Ca<sub>2</sub>AsI in No. 166 | r2SCAN+rVV10 shifted to the HSE06 gap | calculated absorption edge offset above E<sub>g</sub>: 0.39 eV | threshold energy for direct absorption of 10 per micrometer: 2.89 eV | direct optical absorption coefficient α at λ = 589 nm: 0.00 per μm | ideal solar cell efficiency for a 0.5 μm thick absorber with direct absorption only: 9.2 %
SrPdO<sub>3</sub> in No. 63 | r2SCAN shifted to the HSE06 gap | calculated absorption edge offset above E<sub>g</sub>: 0.37 eV | threshold energy for direct absorption of 10 per micrometer: 2.84 eV | direct optical absorption coefficient α at λ = 589 nm: 0.00 per μm | ideal solar cell efficiency for a 0.5 μm thick absorber with direct absorption only: 12.3 %
BaAg<sub>2</sub>SiTe<sub>3</sub>Se in No. 8 | r2SCAN+rVV10 shifted to the HSE06 gap | calculated absorption edge offset above E<sub>g</sub>: 1.15 eV | threshold energy for direct absorption of 10 per micrometer: 2.69 eV | direct optical absorption coefficient α at λ = 589 nm: 1.0 per μm | ideal solar cell efficiency for a 0.5 μm thick absorber with direct absorption only: 10.2 %
Pb2SiSe4 in P21/c | r2SCAN+rVV10 shifted to the HSE06 gap | calculated absorption edge offset above E<sub>g</sub>: 0.30 eV | threshold energy for direct absorption of 10 per micrometer: 2.88 eV | direct optical absorption coefficient α at λ = 589 nm: 0.00 per μm | ideal solar cell efficiency for a 0.5 μm thick absorber with direct absorption only: 11.8 %
MnTcO<sub>4</sub>Cl in No. 12 | r2SCAN+U shifted to the HSE06 gap | calculated absorption edge offset above E<sub>g</sub>: 0.06 eV | threshold energy for direct absorption of 10 per micrometer: 2.58 eV | direct optical absorption coefficient α at λ = 589 nm: 0.00 per μm | ideal solar cell efficiency for a 0.5 μm thick absorber with direct absorption only: 12.6 %
Ag<sub>3</sub>ReCl<sub>2</sub>F<sub>6</sub> in No. 12 | r2SCAN shifted to the HSE06 gap | calculated absorption edge offset above E<sub>g</sub>: 0.08 eV | threshold energy for direct absorption of 10 per micrometer: 1.64 eV | direct optical absorption coefficient α at λ = 589 nm: 21 per μm | ideal solar cell efficiency for a 0.5 μm thick absorber with direct absorption only: 25.6 %
Cs3KTe4 in Immm | r2SCAN+rVV10 shifted to the HSE06 gap | calculated absorption edge offset above E<sub>g</sub>: 1.25 eV | threshold energy for direct absorption of 10 per micrometer: 3.71 eV | direct optical absorption coefficient α at λ = 589 nm: 0.69 per μm | ideal solar cell efficiency for a 0.5 μm thick absorber with direct absorption only: 11.1 %
KTl<sub>3</sub>Br<sub>4</sub> in No. 65 | r2SCAN shifted to the HSE06 gap + SOC | calculated absorption edge offset above E<sub>g</sub>: 0.08 eV | threshold energy for direct absorption of 10 per micrometer: 3.60 eV | direct optical absorption coefficient α at λ = 589 nm: 0.00 per μm | ideal solar cell efficiency for a 0.5 μm thick absorber with direct absorption only: 9.1 %
Sr<sub>3</sub>Th<sub>2</sub>ZrP<sub>6</sub> in No. 12 | r2SCAN+rVV10 shifted to the HSE06 gap | calculated absorption edge offset above E<sub>g</sub>: 0.51 eV | threshold energy for direct absorption of 10 per micrometer: 1.25 eV | direct optical absorption coefficient α at λ = 589 nm: 32 per μm | ideal solar cell efficiency for a 0.5 μm thick absorber with direct absorption only: 10.1 %
Cu<sub>2</sub>CoCrO<sub>4</sub> in No. 164 | r2SCAN+U shifted to the HSE06 gap | calculated absorption edge offset above E<sub>g</sub>: 0.53 eV | threshold energy for direct absorption of 10 per micrometer: 3.12 eV | direct optical absorption coefficient α at λ = 589 nm: 0.00 per μm | ideal solar cell efficiency for a 0.5 μm thick absorber with direct absorption only: 4.1 %
CsRbReO<sub>4</sub> in No. 82 | r2SCAN+rVV10 shifted to the HSE06 gap | calculated absorption edge offset above E<sub>g</sub>: 0.01 eV | threshold energy for direct absorption of 10 per micrometer: 5.58 eV | direct optical absorption coefficient α at λ = 589 nm: 0.00 per μm | ideal solar cell efficiency for a 0.5 μm thick absorber with direct absorption only: 6.7 %
MgGa<sub>2</sub>TeS<sub>6</sub> in No. 15 | r2SCAN shifted to the HSE06 gap | calculated absorption edge offset above E<sub>g</sub>: 0.10 eV | threshold energy for direct absorption of 10 per micrometer: 2.72 eV | direct optical absorption coefficient α at λ = 589 nm: 0.00 per μm | ideal solar cell efficiency for a 0.5 μm thick absorber with direct absorption only: 14.0 %
Tl<sub>5</sub>AtCl<sub>4</sub> in No. 12 | r2SCAN shifted to the HSE06 gap + SOC | calculated absorption edge offset above E<sub>g</sub>: 0.12 eV | threshold energy for direct absorption of 10 per micrometer: 2.90 eV | direct optical absorption coefficient α at λ = 589 nm: 0.00 per μm | ideal solar cell efficiency for a 0.5 μm thick absorber with direct absorption only: 15.4 %
Ga<sub>2</sub>Te<sub>5</sub> in No. 87 | r2SCAN+rVV10 shifted to the HSE06 gap | calculated absorption edge offset above E<sub>g</sub>: 0.10 eV | threshold energy for direct absorption of 10 per micrometer: 2.09 eV | direct optical absorption coefficient α at λ = 589 nm: 11 per μm | ideal solar cell efficiency for a 0.5 μm thick absorber with direct absorption only: 27.2 %
KBeGaAs2 in C2/m | r2SCAN shifted to the HSE06 gap | calculated absorption edge offset above E<sub>g</sub>: 0.10 eV | threshold energy for direct absorption of 10 per micrometer: 2.70 eV | direct optical absorption coefficient α at λ = 589 nm: 2.2 per μm | ideal solar cell efficiency for a 0.5 μm thick absorber with direct absorption only: 28.2 %
Rb2NaVSe4 in Fddd | r2SCAN+rVV10 shifted to the HSE06 gap | calculated absorption edge offset above E<sub>g</sub>: 0.12 eV | threshold energy for direct absorption of 10 per micrometer: 2.62 eV | direct optical absorption coefficient α at λ = 589 nm: 0.00 per μm | ideal solar cell efficiency for a 0.5 μm thick absorber with direct absorption only: 15.5 %
Al<sub>2</sub>SbTe<sub>4</sub> in No. 126 | r2SCAN+rVV10 shifted to the HSE06 gap | calculated absorption edge offset above E<sub>g</sub>: 0.21 eV | threshold energy for direct absorption of 10 per micrometer: 2.23 eV | direct optical absorption coefficient α at λ = 589 nm: 0.31 per μm | ideal solar cell efficiency for a 0.5 μm thick absorber with direct absorption only: 18.0 %
GdYCF<sub>2</sub> in No. 156 | r2SCAN shifted to the HSE06 gap | calculated absorption edge offset above E<sub>g</sub>: 0.06 eV | threshold energy for direct absorption of 10 per micrometer: 2.17 eV | direct optical absorption coefficient α at λ = 589 nm: 7.6 per μm | ideal solar cell efficiency for a 0.5 μm thick absorber with direct absorption only: 23.0 %
CsYSnTe<sub>3</sub> in No. 11 | r2SCAN+rVV10 shifted to the HSE06 gap | calculated absorption edge offset above E<sub>g</sub>: 0.11 eV | threshold energy for direct absorption of 10 per micrometer: 1.83 eV | ideal solar cell efficiency for a 0.5 μm thick absorber with direct absorption only: 29.5 %
Sr<sub>2</sub>PaP<sub>3</sub> in No. 12 | r2SCAN+rVV10 shifted to the HSE06 gap | calculated absorption edge offset above E<sub>g</sub>: 0.21 eV | threshold energy for direct absorption of 10 per micrometer: 1.83 eV | direct optical absorption coefficient α at λ = 589 nm: 27 per μm | ideal solar cell efficiency for a 0.5 μm thick absorber with direct absorption only: 24.9 %
HgIn<sub>2</sub>TeS<sub>3</sub> in No. 1 | r2SCAN+rVV10 shifted to the HSE06 gap | calculated absorption edge offset above E<sub>g</sub>: 0.12 eV | threshold energy for direct absorption of 10 per micrometer: 2.80 eV | direct optical absorption coefficient α at λ = 589 nm: 3.8 per μm | ideal solar cell efficiency for a 0.5 μm thick absorber with direct absorption only: 25.6 %
CdPdO<sub>3</sub> in No. 148 | r2SCAN shifted to the HSE06 gap | calculated absorption edge offset above E<sub>g</sub>: 0.19 eV | threshold energy for direct absorption of 10 per micrometer: 2.74 eV | direct optical absorption coefficient α at λ = 589 nm: 0.00 per μm | ideal solar cell efficiency for a 0.5 μm thick absorber with direct absorption only: 9.0 %
Pb<sub>2</sub>(Se<sub>2</sub>)(SeH)<sub>2</sub> in No. 1 | r2SCAN+rVV10 shifted to the HSE06 gap | calculated absorption edge offset above E<sub>g</sub>: 0.09 eV | threshold energy for direct absorption of 10 per micrometer: 2.27 eV | direct optical absorption coefficient α at λ = 589 nm: 5.9 per μm | ideal solar cell efficiency for a 0.5 μm thick absorber with direct absorption only: 28.7 %
Rb<sub>2</sub>Te<sub>5</sub> in No. 12 | r2SCAN+rVV10 shifted to the HSE06 gap | calculated absorption edge offset above E<sub>g</sub>: 0.40 eV | threshold energy for direct absorption of 10 per micrometer: 1.33 eV | ideal solar cell efficiency for a 0.5 μm thick absorber with direct absorption only: 19.2 %
TlBa<sub>2</sub>LaO<sub>5</sub> in No. 36 | r2SCAN shifted to the HSE06 gap | calculated absorption edge offset above E<sub>g</sub>: 0.28 eV | threshold energy for direct absorption of 10 per micrometer: 3.30 eV | direct optical absorption coefficient α at λ = 589 nm: 0.00 per μm | ideal solar cell efficiency for a 0.5 μm thick absorber with direct absorption only: 10.8 %
Cu<sub>2</sub>HgI<sub>2</sub>Cl<sub>2</sub> in No. 3 | r2SCAN+rVV10 shifted to the HSE06 gap | calculated absorption edge offset above E<sub>g</sub>: 0.04 eV | threshold energy for direct absorption of 10 per micrometer: 2.19 eV | direct optical absorption coefficient α at λ = 589 nm: 8.1 per μm | ideal solar cell efficiency for a 0.5 μm thick absorber with direct absorption only: 30.3 %
Ag2PuBr8 in C2/m | r2SCAN+rVV10 shifted to the HSE06 gap | calculated absorption edge offset above E<sub>g</sub>: 0.29 eV | threshold energy for direct absorption of 10 per micrometer: 1.98 eV | ideal solar cell efficiency for a 0.5 μm thick absorber with direct absorption only: 23.4 %
AgSeO3 in P-1 | r2SCAN+rVV10 shifted to the HSE06 gap | calculated absorption edge offset above E<sub>g</sub>: 0.19 eV | threshold energy for direct absorption of 10 per micrometer: 2.02 eV | ideal solar cell efficiency for a 0.5 μm thick absorber with direct absorption only: 19.9 %
BaOsF6 in R-3 | r2SCAN shifted to the HSE06 gap | calculated absorption edge offset above E<sub>g</sub>: 0.07 eV | threshold energy for direct absorption of 10 per micrometer: 2.36 eV | direct optical absorption coefficient α at λ = 589 nm: 0.00 per μm | ideal solar cell efficiency for a 0.5 μm thick absorber with direct absorption only: 4.2 %
PbNp<sub>2</sub>O<sub>8</sub> in No. 12 | r2SCAN shifted to the HSE06 gap + SOC | calculated absorption edge offset above E<sub>g</sub>: 0.23 eV | threshold energy for direct absorption of 10 per micrometer: 2.34 eV | direct optical absorption coefficient α at λ = 589 nm: 2.9 per μm | ideal solar cell efficiency for a 0.5 μm thick absorber with direct absorption only: 20.4 %
C10H8BCl2N2 in P-1 | r2SCAN+rVV10 shifted to the HSE06 gap | calculated absorption edge offset above E<sub>g</sub>: 0.07 eV | ideal solar cell efficiency for a 0.5 μm thick absorber with direct absorption only: 2.9 %
PtCrGeO<sub>6</sub> in No. 102 | r2SCAN shifted to the HSE06 gap | calculated absorption edge offset above E<sub>g</sub>: 0.02 eV | threshold energy for direct absorption of 10 per micrometer: 1.60 eV | direct optical absorption coefficient α at λ = 589 nm: 43 per μm | ideal solar cell efficiency for a 0.5 μm thick absorber with direct absorption only: 30.5 %